First-principles data

According to HSE06 with spin-orbit coupling where it matters, at 300 K, SrCdPF in P4/nmm, #129 has a HSE06 hole DOS mass of 2.24 m_e.